Fe₂Co₂Pd₄As₃P (Fmm2, no. 42) was studied in r²SCAN+rVV10, where its volume of the conventional unit cell (48 atoms) equals 640.6 Å³ and its volume per atom equals 13.35 Å³.
Li₂MnO₂ (P-3m1, no. 164) was studied in DFT-HSE06, where its volume of the conventional unit cell (Z = 1) equals 45.50 Å³.